Within G0W0+BSE, orthorhombic C₄H₁₆Cl₆N₂Pt (#71) is found to have an energy of the lowest bright exciton of 4.086 eV.
Within HSE06+BSE, monoclinic NaGaCl₃Br (#8) (Cm ordering, 50% unlike pairs) is found to have an energy of the lowest bright exciton of 4.147 eV and a refractive index at 589 nm with excitons of 1.838.
Within HSE06+BSE, PtZnC4N4 (P42/mcm) (at 3 GPa) is found to have an energy of the lowest bright exciton of 3.488 eV and a refractive index at 589 nm with excitons of 1.895.
Within G0W0+BSE, rhombohedral strontium nickel fluoride SrNiF₆ (#148) (at the lattice parameters of CaNiF₆) is found to have an energy of the lowest bright exciton of 3.177 eV.